Simulation summary

[DFT-PBE] Cu1 In1 S2 (space group P6₃/mmc): conventional cell volume (Z = 2) = 188.7 Å³, volume per atom = 23.59 Å³
[DFT (r2SCAN)] Te4 Zr5 (space group I4/m): conventional cell volume = 457.8 Å³, number of atoms in the cell = 18
[PET-OMAD-S (machine-learned potential)] In3Zn (space group Pm-3m): conventional cell volume (4 atoms) = 91.91 Å³
[SG4] As1 Ba1 (space group P6̄m2): conventional cell volume (Z = 2) = 138.6 Å³
[DFT (LDA)] Pt1 Te1 (space group P6₃/mmc): conventional cell volume = 85.24 Å³, number of formula units Z = 2
[PET-OMat-S (machine-learned potential)] Hf3Co4Ni2Si6 (space group F222): conventional cell volume (60 atoms) = 804.5 Å³
[RPBE] B2 ZrRu (space group Pm-3m): conventional cell volume = 35.47 Å³, number of atoms in the cell = 2
[DFT (r2SCAN)] ThRhAl2 (space group Cmcm): conventional cell volume = 314.9 Å³, number of formula units Z = 4
[DFT (r2SCAN)] Cu3 La2 Ru1 (space group Cm): conventional cell volume (Z = 2) = 238.2 Å³, volume per atom = 19.85 Å³
[DFT (r2SCAN)] Al4 As2 B24 Ba1 W24 (space group P4̄2m): conventional cell volume (Z = 1) = 643.5 Å³
[r²SCAN+SOC] Cu3 Zn5 (space group Cmmm): conventional cell volume = 204.3 Å³, number of atoms in the cell = 16, volume per atom = 12.77 Å³
[DFT-PBEsol] Fe1 Pb2 Se2 Te1 (space group P3m1): conventional cell volume = 152.5 Å³, number of formula units Z = 1
[MACE-MPA-0 (machine-learned potential)] half-Heusler LiZnAs: conventional cell volume = 214.6 Å³, number of atoms in the cell = 12, volume per atom = 17.88 Å³
[hybrid DFT (HSE06)] Ir3 Mo1 Si5 (space group P3m1): conventional cell volume = 140.0 Å³, number of atoms in the cell = 9
[DFT-PBE] Br1 Na2 P1 Rb2 (space group P4mm): conventional cell volume (6 atoms) = 203.7 Å³, volume per atom = 33.95 Å³
[SevenNet-l3i5 (machine-learned potential)] scheelite-type CaMoO4 (space group I41/a): conventional cell volume (24 atoms) = 326.4 Å³, volume per atom = 13.60 Å³